Computed values

According to r2SCAN meta-GGA, Cu$_6$Zn$_3$As$_4$S$_{12}$ in #1 has an effective electron mass at 26° to the [101] direction of 0.74 m_0, an effective electron mass at 22° to the a* axis of 1.6 m_0 and an effective electron mass at 17° to the [011] direction of 1.7 m_0.
At the r2SCAN+rVV10 level, C$_8$H$_{36}$N$_4$O$_{16}$P$_4$ in #2 shows an effective electron mass along a direction 3° from [010] of 0.75 m_0, an effective electron mass at 24° to the [111] direction of 0.81 m_0 and an effective electron mass at 32° to the [1$\bar{1}$$\bar{1}$] direction of 1.1 m_0.
At the r2SCAN+U+rVV10 level, Co$_5$(TeO$_3$)$_4$Cl$_2$ in #15 shows a m$_e$*[010] of 7.1 m_0, an effective electron mass at 9° to the [101] direction of 23 m_0 and an effective electron mass at 3° to the [10$\bar{1}$] direction of 36 m_0.
At the r2SCAN meta-GGA level, RuAsP in #10 shows an effective electron mass at 12° to the a* axis of 0.44 m_0, a m$_e$*[010] of 0.73 m_0 and an electron effective mass m$_e$* at 12° from c of 2.0 m_0.